DFT results

GeBr₂F₁₀ (space group P2₁/c, #14); r2SCAN+rVV10; average frequency weighted by the Ge partial VDOS 300 cm-1; average frequency weighted by the Br partial VDOS 201 cm-1; average frequency weighted by the F partial VDOS 310 cm-1
Ag₂FeSnSe₄ (space group Pmn2₁, #31); r2SCAN+rVV10; average frequency weighted by the Ag partial VDOS 75 cm-1; average frequency weighted by the Fe partial VDOS 176 cm-1; average frequency weighted by the Sn partial VDOS 134 cm-1; average frequency weighted by the Se partial VDOS 143 cm-1
K₂C₂O₄·H₂O (space group C2/c, #15); DFT (r2SCAN); average frequency weighted by the K partial VDOS 126 cm-1; average frequency weighted by the H partial VDOS 1704 cm-1; average frequency weighted by the C partial VDOS 952 cm-1; average frequency weighted by the O partial VDOS 446 cm-1
ZrSnO₄ (space group Cmmm, #65); DFT (r2SCAN); average frequency weighted by the Zr partial VDOS 222 cm-1; average frequency weighted by the Sn partial VDOS 209 cm-1; average frequency weighted by the O partial VDOS 443 cm-1
CaRuO4 (space group Pbcn); DFT (r2SCAN); average frequency weighted by the Ca partial VDOS 198 cm-1; average frequency weighted by the Ru partial VDOS 252 cm-1; average frequency weighted by the O partial VDOS 425 cm-1
Sr2Bi2O7 (space group Imma); DFT (r2SCAN); average frequency weighted by the Sr partial VDOS 125 cm-1; average frequency weighted by the Bi partial VDOS 157 cm-1; average frequency weighted by the O partial VDOS 381 cm-1
Ba₂GeTe₂S₂ (space group P2₁/m, #11); r2SCAN+rVV10; average frequency weighted by the Ba partial VDOS 80 cm-1; average frequency weighted by the Ge partial VDOS 197 cm-1; average frequency weighted by the Te partial VDOS 84 cm-1; average frequency weighted by the S partial VDOS 227 cm-1
Fe₂(PO₄)₃ (space group R3̄c, #167); r2SCAN+U; arithmetic mean of the phonon frequencies 433 cm-1; Debye temperature from the mean phonon frequency 831 K; maximum phonon gap width Δω_max 462 cm-1; zero-point energy (ZPE) 80.5 meV atom⁻¹; cv at 298 K 0.752 kJ/(kg K)
InGaVF₆ (space group P312, #149); r2SCAN+U; average frequency weighted by the In partial VDOS 52 cm-1; average frequency weighted by the Ga partial VDOS 250 cm-1; average frequency weighted by the V partial VDOS 255 cm-1; average frequency weighted by the F partial VDOS 293 cm-1
KOH·4H2O (space group P21/c); r2SCAN+rVV10; average frequency weighted by the K partial VDOS 118 cm-1; average frequency weighted by the O partial VDOS 350 cm-1; average frequency weighted by the H partial VDOS 1684 cm-1
InSiTe3 (space group P-31m); r2SCAN+rVV10; average frequency weighted by the In partial VDOS 93 cm-1; average frequency weighted by the Si partial VDOS 333 cm-1; average frequency weighted by the Te partial VDOS 99 cm-1
BiMg₂ScO₆ (space group R3, #146); DFT (r2SCAN); average frequency weighted by the Bi partial VDOS 161 cm-1; average frequency weighted by the Mg partial VDOS 322 cm-1; average frequency weighted by the Sc partial VDOS 279 cm-1; average frequency weighted by the O partial VDOS 428 cm-1
KPrSiS₄ (space group P2₁, #4); r2SCAN+rVV10; average frequency weighted by the K partial VDOS 100 cm-1; average frequency weighted by the Pr partial VDOS 108 cm-1; average frequency weighted by the Si partial VDOS 402 cm-1; average frequency weighted by the S partial VDOS 239 cm-1
Sr₂CuO₂F₂ (space group I4/mmm, #139); DFT (r2SCAN); average frequency weighted by the Sr partial VDOS 152 cm-1; average frequency weighted by the Cu partial VDOS 205 cm-1; average frequency weighted by the O partial VDOS 340 cm-1; average frequency weighted by the F partial VDOS 264 cm-1
Sc4GeTe4 (space group C2/m); r2SCAN+rVV10; arithmetic mean of the phonon frequencies 148 cm-1; Debye temperature from the mean phonon frequency 284 K; maximum phonon gap width Δω_max 0 cm-1; zero-point energy (ZPE) 27.5 meV atom⁻¹; cv at 298 K 0.280 kJ/(kg K)
ZrS2 (space group Fd-3m); DFT (r2SCAN); average frequency weighted by the Zr partial VDOS 152 cm-1; average frequency weighted by the S partial VDOS 245 cm-1